Calculated properties

We ran PET-OMat-S (machine-learned potential) on Sr₂AuN (R3̄m, no. 166) and found that its lowest zone-center optical phonon frequency (negative if imaginary) is 54.68 cm-1.
We ran r²SCAN on Si (P21/m) and found that its calculated smallest direct gap is 1.01 eV. Experimentally, Si (Fd-3m) has a smallest direct gap of 3.4 eV (300 K).
We ran MS-B86bl on zinc-blende CdTe (F-43m) (+4.5% shear strain between [001] and [110]) and found that its strain energy per atom is 4.603 meV per atom and its shearing stress is 0.885 GPa.
When Na₂HCl (P4/mmm, no. 123) is calculated with LDA, the formation energy from the elements is -1.15 eV atom⁻¹.
When Ca3Ir2Zn (R-3c) is calculated with r²SCAN, the N(E_F) is 0.36 per eV per atom.
When CsTbCdSe3 (Cmcm) (at 600 K) is calculated with r²SCAN+rVV10, the lattice heat conductivity is 0.64 W m-1 K-1, the lattice thermal conductivity κ_pure of isotopically pure material is 0.64 W m-1 K-1, the phonon thermal conductivity for a grain size of 100 nm is 0.57 W m-1 K-1, the phonon thermal diffusivity D_ph is 0.49 mm²/s, the isochoric volumetric heat capacity is 1.32 MJ/(m³ K) and the heat-capacity-weighted anharmonic linewidth (% of frequency) is 4.5.
When HfZr3Pb2As2 (P-3m1) (P-3m1 order with 17% unlike pairs) is calculated with r²SCAN, the formation energy from the elements is -0.76 eV atom⁻¹.
We ran r²SCAN on Na6PdAu2 (R-3m) and found that its N(E_F) is 0.33 per eV per atom.